crystal	symmetry	functional	remark	result
K3TaNb2O9	Cmmm	MACE-MPA-0 (machine-learned potential)	-	cell volume V 397.9 Å³; number of formula units Z 2; volume per atom 13.26 Å³
Ta5NbCd4	Cmmm, no. 65	PET-MAD-S 1.6 (machine-learned potential)	-	volume of the conventional unit cell 381.4 Å³; number of formula units Z 2
HfMn2P2	I4/mmm, no. 139	DFT (PBEsol)	-	cell volume V (10 atoms) 128.3 Å³; volume per atom 12.83 Å³
KTlTeSe4	Cm, no. 8	r2SCAN meta-GGA	-	cell volume (Z = 2) 427.3 Å³
LiPtSb	P63/mmc, no. 194	DFT-LDA	-	cell volume 101.7 Å³; number of atoms in the cell 6
Cr6AlSi	P4/mmm, no. 123	r²SCAN-L	doubtful	conventional cell volume (Z = 1) 98.32 Å³; volume per atom 12.29 Å³
LuMg2AlSe5	P-3m1	r2SCAN meta-GGA	-	conventional cell volume 433.8 Å³; number of atoms in the cell 18
Mo	-	r2SCAN meta-GGA	-	conventional cell volume 31.38 Å³; number of atoms in the cell 2; volume per atom 15.69 Å³
In2O3	Pbcn	r2SCAN meta-GGA	-	volume of the unit cell 248.3 Å³; number of formula units Z 4; volume per atom 12.41 Å³
V2TiWS8	Pmm2	rVV10	-	unit cell volume (Z = 1) 221.7 Å³; volume per atom 18.47 Å³
BaAu2	P6/mmm, no. 191	r2SCAN meta-GGA	-	unit cell volume (3 atoms) 85.20 Å³
K2SiN2	Ibam, no. 72	r2SCAN meta-GGA	-	volume of the conventional unit cell (Z = 4) 329.0 Å³